Mg2CuAs2O8 in P-1 by SCAN → maximum local spin moment 0.700 μB
SrEuZrTiO6 in F-43m by r2SCAN meta-GGA → electric field gradient (EFG) V_zz at strontium nuclei 0.00 ×10²¹ V/m², electric field gradient (EFG) V_zz at europium nuclei 0.00 ×10²¹ V/m², electric field gradient (EFG) V_zz at zirconium nuclei 0.00 ×10²¹ V/m², electric field gradient (EFG) V_zz at titanium nuclei 0.00 ×10²¹ V/m², electric field gradient (EFG) V_zz at oxygen nuclei 0.80 ×10²¹ V/m², electric field gradient asymmetry η at the oxygen nucleus 0.80
La4AlSn3 in Pmm2 by r2SCAN meta-GGA → d ln μ/d ln V of the magnetic moment μ -0.62, inverse volume compressibility 57.0 GPa
Sc2As in P4/nmm by optB86b-vdW → formation energy -1.0 eV per atom